Calculated properties

crystal & symmetry & case & method & result \\
\hline
solid hydrogen peroxide (HO) & - & - & HSE06+D3 & computed E$_{g}$ 7.28 eV \\
Zn$_{2}$Ru$_{4}$VNb & P4/mmm & 1 + 1 superlattice & PET-MAD-S 1.6 (machine-learned potential) & elastic stiffness c44 63.99 GPa; ν (Hill average) 0.316; longitudinal acoustic velocity (polycrystalline average) 5.534 km/s; S-wave velocity of the polycrystalline material 2.872 km/s; Θ$_{D}$ (elastic) 397.3 K \\
Be$_{4}$SO$_{3}$ & P-43m & - & SevenNet-l3i5+D3(BJ) (machine-learned potential) & K$_{0}$ 152 GPa \\
MnInVF6 & C2 & - & r2SCAN+U & B/G ratio 3.29; v$_{l}$ 3.64 km/s; speed of sound (transverse waves) 1.69 km/s; average elastic wave velocity v$_{m}$ 1.91 km/s; T$_{Debye}$ 221 K; lower limit of lattice thermal conductivity 0.59 W/mK \\
Rb4N2Cl3 & C2/c & - & r2SCAN+rVV10 & hull distance 55 meV/atom; energy of cohesion 3.42 eV per atom; density 2.82 g/cc \\
Sr2ZnGeSi2 & P63/mmc & - & DFT (r2SCAN) & K$_{0}$ 54 GPa \\
YCo3Sn2 & P6/mmm & - & DFT (r2SCAN) & total DOS at the Fermi energy calculated with SOC 0.58 per eV per atom \\
MgCa$_{2}$Se$_{3}$ & Immm & - & DFT (r2SCAN) & Fröhlich electron-phonon coupling parameter for holes 2.41; binding energy E$_{pol}$ of a hole polaron 68 meV; polaron-renormalized hole effective mass 1.1 m_e; mean polar LO phonon energy 27 meV \\